Computed values

Ba3Mg2Au4 (C2/m) was studied in DFT-r2SCAN, where its single-crystal elastic constant C11 equals 37.2 GPa, its single-crystal elastic constant C12 equals 36.0 GPa, its single-crystal elastic constant C13 equals 29.2 GPa, its single-crystal elastic constant C22 equals 60.2 GPa, its single-crystal elastic constant C23 equals 27.8 GPa and its single-crystal elastic constant C33 equals 62.4 GPa.
Sr₃Ag₂Au₉ (Immm) was studied in DFT-r2SCAN, where its single-crystal elastic constant C11 equals 125 GPa, its single-crystal elastic constant C12 equals 82.2 GPa, its single-crystal elastic constant C13 equals 57.4 GPa, its single-crystal elastic constant C22 equals 105 GPa, its single-crystal elastic constant C23 equals 67.9 GPa and its single-crystal elastic constant C33 equals 93.1 GPa.
Within r²SCAN+U, SrBi2FeO6 (R3) is found to have a single-crystal elastic constant C11 of 177 GPa, a single-crystal elastic constant C12 of 131 GPa, a single-crystal elastic constant C13 of 80.5 GPa, a single-crystal elastic constant C33 of 127 GPa, a single-crystal elastic constant C44 of 37.1 GPa and a single-crystal elastic constant C14 of -10.0 GPa.
KBiGeS₄ (P2₁/c) was studied in r²SCAN+rVV10, where its single-crystal elastic constant C44 equals 9.4 GPa, its single-crystal elastic constant C55 equals 15.3 GPa, its single-crystal elastic constant C66 equals 14.6 GPa, its single-crystal elastic constant C15 equals -8.6 GPa, its single-crystal elastic constant C25 equals 0.3 GPa and its single-crystal elastic constant C35 equals 2.3 GPa.
Within r²SCAN+rVV10, NiCoSe4 (P2/m) is found to have a single-crystal elastic constant C44 of 40.3 GPa, a single-crystal elastic constant C55 of 13.0 GPa, a single-crystal elastic constant C66 of 17.6 GPa, a single-crystal elastic constant C15 of 2.3 GPa, a single-crystal elastic constant C25 of -5.6 GPa and a single-crystal elastic constant C35 of 11.1 GPa.
Ba₆AsP₂N (P2₁/c) was studied in r²SCAN+rVV10, where its single-crystal elastic constant C46 equals 1.6 GPa.
Rb3MgH5 (I4/mcm) was studied in DFT-r2SCAN, where its single-crystal elastic constant C11 equals 24.5 GPa, its single-crystal elastic constant C12 equals 6.1 GPa, its single-crystal elastic constant C13 equals 9.6 GPa, its single-crystal elastic constant C33 equals 28.2 GPa, its single-crystal elastic constant C44 equals 12.3 GPa and its single-crystal elastic constant C66 equals 9.9 GPa.
Within DFT-r2SCAN, Ca2GaTaO6 (P21/c) is found to have a single-crystal elastic constant C11 of 303 GPa, a single-crystal elastic constant C12 of 124 GPa, a single-crystal elastic constant C13 of 122 GPa, a single-crystal elastic constant C22 of 311 GPa, a single-crystal elastic constant C23 of 126 GPa and a single-crystal elastic constant C33 of 305 GPa.
Within r²SCAN+rVV10, La5Se5S2 (C2/m) is found to have a single-crystal elastic constant C44 of 20.5 GPa, a single-crystal elastic constant C55 of 27.9 GPa, a single-crystal elastic constant C66 of 43.2 GPa, a single-crystal elastic constant C15 of -5.7 GPa, a single-crystal elastic constant C25 of -2.2 GPa and a single-crystal elastic constant C35 of -3.5 GPa.
V4GeC2P (P-6m2) was studied in DFT-r2SCAN, where its single-crystal elastic constant C11 equals 337 GPa, its single-crystal elastic constant C12 equals 137 GPa, its single-crystal elastic constant C13 equals 160 GPa, its single-crystal elastic constant C33 equals 332 GPa and its single-crystal elastic constant C44 equals 180 GPa.
Within DFT-r2SCAN, Zr₂V₂C₃ (C2/m) is found to have a single-crystal elastic constant C46 of 12.0 GPa.
Within r²SCAN+U, Sr₃InCrO₆ (R-3c) is found to have a single-crystal elastic constant C11 of 205 GPa, a single-crystal elastic constant C12 of 75.6 GPa, a single-crystal elastic constant C13 of 59.0 GPa, a single-crystal elastic constant C33 of 290 GPa, a single-crystal elastic constant C44 of 61.8 GPa and a single-crystal elastic constant C14 of 8.0 GPa.